Q: What does HSE06 give for a (1 0 0) slab of GeTe₂ (germanium ditelluride) [I4̄2d, tetragonal] (outermost layer half a layer of Te, subsurface Ge, from the bulk band edges)?
A: The surface electron affinity (EA) is 4.12 eV.

Task: estimate the r2SCAN result for BiAmO₂Cl₂ [P4mm, tetragonal].
Answer: effective mass of conduction electrons within the a–b plane 1.5 m0

Q: What does r2SCAN+rVV10 give for Gd₃Ga₅O₁₂(110) [Ia3̄d] on CsICl₂(101̄1) [R3̄m]?
A: The work of separation is 1.14 J m⁻², the minimum distance across the interface d_min is 1.95 Å and the interface dipole is -1.36 eV.

Task: estimate the r2SCAN result for the Hf-Rh-Pd-Al compound Hf₃RhPd₂Al₃ [P6̄2m, hexagonal].
Answer: σ_abs/V for a small spherical nanoparticle in water at λ = 400–700 nm 17 μm²/μm³ and σ_abs/V for a small spherical nanoparticle in water at λ = 700–1350 nm 6.0 μm²/μm³

Q: What does PET-OMat-S (machine-learned potential) give for the Nb-Au-Ni compound NbAu₃Ni [C2/c, monoclinic]?
A: The mean atomic volume is 16.5 Å³ per atom.

Task: estimate the r2SCAN result for SrCa₂Tl₂As₄ (strontium calcium thallium arsenide) [C2/m, monoclinic] (at the lattice parameters of SrCa₂In₂As₄).
Answer: softest optical mode frequency at q = 0 (negative if unstable) 42.33 cm⁻¹

Q: What does r2SCAN give for LaSiAs₃ [Pbca, orthorhombic]?
A: The reflectivity (450 nm) is 34 %, the reflectivity (550 nm) is 28 %, the reflectivity (633 nm) is 25 % and the reflectivity (650 nm) is 25 %.

Q: What does r2SCAN+U give for layered LiCoO2 [R-3m] (at 300 K)?
A: The median group velocity of heat-carrying phonons along the direction of highest thermal conductivity is 4.4 km s⁻¹ and the median lifetime of heat-carrying phonons along the direction of highest thermal conductivity is 5.3 ps.

Q: What does r2SCAN give for a (1 0 0) slab of KBaHgSb (potassium barium mercury antimonide) [P4/nmm, tetragonal]?
A: The surface energy is 0.38 J m⁻².

Task: estimate the rVV10 result for a sheet of MoReS3Te [Pm] (5 layers).
Answer: cleavage energy Ecl 0.56 J m⁻²

Q: What does r2SCAN give for Ca3Cu2 [P-3m1]?
A: The computed bandgap is 0.00 eV.

Task: estimate the HSE06 result for the K-Na-Bi compound K₂NaBi [P6₃/mmc, hexagonal] ((0001) plane strained biaxially by -2%).
Answer: softest optical mode frequency at q = 0 (negative if unstable) 32.86 cm⁻¹

Q: What does r2SCAN with HSE06 band edges give for an O substitutional on Cl (O_Cl) in Na₆CdCl₈ (sodium cadmium chloride) [Fm3̄m, cubic] (at (0.24, 0, 0) on a 24e lattice site)?
A: The luminescence band width at 300 K for capture of an electron by the defect with charge 0 is 0.70 eV.

Q: What does r2SCAN give for the Mg-In-Sn compound Mg₅In₂Sn₂ [C2/m, monoclinic]?
A: The lightness (L*) is 88, the a* coordinate in CIELAB color space is 0.00, the yellowness (b*) is -2 and the C*ab is 2.

Q: What does r2SCAN give for the Gd-Cu-Sn compound Gd₂Cu₂Sn [Cmmm, orthorhombic]?
A: The bulk modulus is 76 GPa.

Task: estimate the r2SCAN result for Sc5Ir6Ga [Immm].
Answer: DOS(EF) 0.098 per eV per atom